- Cu2 F9 K3 Zn1 [P-3m1, #164]: DFT-r2SCAN unit cell volume (Z = 1) 195.2 Å³
- Se1 Sn2 Te1 [R-3m, #166]: TPSS cell volume V (hexagonal axes, 24 atoms) 714.3 Å³
- Cd2 Ni1 Y3 [P-3m1, #164]: DFT-PBEsol unit-cell volume 136.7 Å³, number of formula units Z 1
- Ag2 S3 Si1 [Imm2, #44]: PET-MAD-S 1.6 (machine-learned potential) cell volume (Z = 2) 253.7 Å³
- As1 Cd2 Cs1 Te1 [P4/mmm, #123]: r2SCAN+rVV10 volume of the conventional unit cell (Z = 2) 320.0 Å³
- BaSr3 [P4/mmm]: DFT-r2SCAN unit cell volume 231.1 Å³, number of formula units Z 1
- lead(II) carbonate (PbCO3) [R32, #155]: DFT-r2SCAN conventional cell volume (hexagonal axes, 15 atoms) 224.0 Å³
- H3 Li1 Sn1 [P4mm, #99]: DFT-PBEsol cell volume V (Z = 1) 89.31 Å³
- LaYGa2O6 [P4/mmm]: SevenNet-0 (machine-learned potential) unit cell volume 116.3 Å³, number of formula units Z 1, volume per atom 11.63 Å³
- Ga1 In1 Se2 [R3m, #160]: r2SCAN+D3(BJ) volume of the unit cell (hexagonal axes) 321.3 Å³, number of formula units Z 3
- As1 B1 Ga2 P2 [I-4m2, #119]: DFT-PBEsol unit-cell volume (12 atoms) 212.5 Å³
- Cs2 Pb3 [R-3, #148]: r2SCAN+rVV10 volume of the conventional unit cell (hexagonal axes) 2180 Å³, number of formula units Z 9, volume per atom 48.44 Å³